First-principles data

Calculations on Mg$_8$Au$_6$Al (space group R-3) with r2SCAN yield an elastic constant (C15) of 4.2 GPa. Calculations on SrAg$_2$Si$_2$ (space group P4/nmm) with r2SCAN yield a states at the Fermi level of 0.36 per eV per atom. With HSE06, we obtain for AuAgBaF₆ (space group #5) a volume of 18.5 Å³ per atom. With HSE06, we obtain for ScSbO$_4$ (space group Cmmm) (uniaxial strain ∥ [010]: +1.6%, transverse dimensions constant) a theoretical smallest direct gap of 3.362 eV. Calculations on CoAuCu (space group P3m1) ((11-20)-plane biaxial strain: +3%, cell clamped out of plane) with PBEsol (remark: without LO-TO splitting) yield a highest zone-center phonon frequency of 216 cm⁻¹. Calculations on CaHfO$_3$ (space group R-3) (temperature: 300) with r2SCAN yield a lattice thermal conductivity in its best direction at 300 K by the Boltzmann equation in r2SCAN of 10.51 W/(m K), a mean lattice thermal conductivity with one isotope of each element at 300 K by the Boltzmann equation in r2SCAN of 9.73 W/(m K), a share of the heat-carrying phonons' scattering that is by four-phonon collisions at 300 K by the Boltzmann equation in r2SCAN of 3.4 %, a free path beyond which half of the heat is carried at 300 K by the Boltzmann equation in r2SCAN of 83.8 nm, a lattice thermal conductivity along a at 300 K by the Boltzmann equation in r2SCAN of 10.51 W/(m K) and a lattice thermal conductivity along b at 300 K by the Boltzmann equation in r2SCAN of 10.51 W/(m K). With r2SCAN, we obtain for Sr$_3$Pd$_7$Sb$_2$ (space group P2/m) a volume of 22.6 Å³ per atom. With PBEsol, we obtain for LiNi$_5$ (space group R32) (AFM, alternating (10-10) planes) a volume of 10.3 Å³ per atom.